Simulation summary

At the r²SCAN+rVV10 level, the radium calcium bromide RaCaBr4 (P2/c, No. 13) shows an electric field gradient V_zz at Ra of -6.94 ×10²¹ V/m², a η_Q(Ra) of 0.46, an electric field gradient V_zz at Ca of 1.09 ×10²¹ V/m², a η_Q(Ca) of 0.90, an absolute value of eQV_zz/h at the calcium nucleus of 1.08 MHz and a highest zero-field quadrupole resonance frequency of the Ca nuclei of 0.211 MHz.
According to DFT (r2SCAN), Pr3Si2S8I (C2/c, No. 15) (remark: 4f levels left out) has an energy above the convex hull of 0.0 meV per atom, a crystallographic density D_x of 4.17 g/cc and a formation energy per atom including spin-orbit coupling of -1.689 eV atom⁻¹. Experimentally, it has a density of 4.326 g/cm³ (monoclinic, single crystal, calculated from X-ray cell).
According to r²SCAN+rVV10 and HSE06, C4H10Cl2FeN2 (C2/c) has a highest infrared-active longitudinal optical mode frequency of 3346 cm⁻¹.
According to WC, Mg3Cd3HfO8 (C2/m) (remark: doubtful: it includes the strain energy of another functional's geometry) has a mixing enthalpy with respect to Fm-3m Mg6HfO8 and Fm-3m Cd6HfO8 of 58.68 meV per atom.
At the hybrid DFT (HSE06) level, (NH4)2Mn(H2P2O7)2·2H2O (P-1, No. 2) shows a theoretical energy gap of 5.23 eV.
According to a photodiode's simulation (drift-diffusion, with HSE06's gap and AMSET on r²SCAN's bands), pyrite-type germania has an efficiency-bandwidth product of 0.00 GHz.
According to hybrid DFT (HSE06), zinc germanate (Zn2GeO4) (R-3, No. 148) has a lowest zone-center optical phonon frequency (negative if imaginary) of 68.36 cm⁻¹.
According to DFT (r2SCAN), the Y-Au-Al compound YAu8Al4 (I4/mmm, No. 139) has a bulk modulus B_0 of 116 GPa.
According to vdW-DF3-opt2, SbTeSe (C2/m, No. 12) has a cell volume per atom of 29.9 Å^3/atom.
According to HSE06 with spin–orbit coupling, GaAs/Al0.8125Ga0.1875P0.625Sb0.375 on GaAs(001) has a conduction band offset (second layer relative to the first layer) of 0.083 eV, a valence band offset (first layer relative to the second layer) of -0.009 eV, a theoretical band gap of the first layer of 1.304 eV and a theoretical band gap of the second layer of 1.378 eV.
At the DFT (r2SCAN) level, largely disordered IrMg/a-HfO2 (remark: a learned potential made the glass; this method failed its lab check) shows an effective workfunction Φ_eff of 4.072 eV.
According to r²SCAN+rVV10, the strontium calcium silver antimonide SrCaAg2Sb2 (P-3m1, No. 164) has a ratio of bulk modulus to shear modulus of 1.64, a v_l of 3.92 km/s, a S-wave velocity V_S of 2.27 km/s, a mean sound speed of 2.52 km/s, a Debye temperature θ_D of 251 K and a minimum lattice thermal conductivity κ_min of 0.53 W m⁻¹ K⁻¹.
At the DFT (r2SCAN) level, Sr2Mn3Sb2O2 (I4/mmm, No. 139) (at 300 K) (remark: metallic, and in good metals electrons carry most of the heat; the lattice part leaves out scattering by electrons, so may be too high) shows a lattice component of thermal conductivity (κ_l) of 3.1 W m⁻¹ K⁻¹, an isotopically pure κ_ph of 3.1 W m⁻¹ K⁻¹, a κ_L at 100 nm grain size of 2.3 W m⁻¹ K⁻¹, a lattice thermal diffusivity of 1.6 mm²/s, a volumetric heat capacity at constant volume of 1.94 MJ/(m³ K) and a heat-capacity-weighted anharmonic linewidth (% of frequency) of 2.8.
At the hybrid DFT (HSE06) level, Co incorporated on the Cd sublattice in sodium cadmium oxide Na14Cd2O9 (P-3, No. 147) shows an ε(2+/+) − E_v of 0.13 eV, an E_c − ε(2+/+) of 2.75 eV, an ε(+/0) − E_v of 1.71 eV and an E_c − ε(+/0) of 1.18 eV.
According to hybrid DFT (HSE06), the cesium copper selenide Cs2Cu5Se4 (Cmcm, No. 63) has a theoretical energy gap of 0.00 eV.
At the r²SCAN+rVV10 level, Ag3SbSe4 (Pmn21, No. 31) shows a number of 4d electrons per silver atom in filled states of 9.8, a VBM-referenced center of mass of the occupied Ag 4d partial DOS of -3.58 eV, a number of 5s electrons per antimony atom in filled states of 1.5, a VBM-referenced center of mass of the occupied Sb 5s partial DOS of -10.67 eV, a number of 5p electrons per antimony atom in filled states of 2.6 and a number of 4p electrons per selenium atom in filled states of 4.6.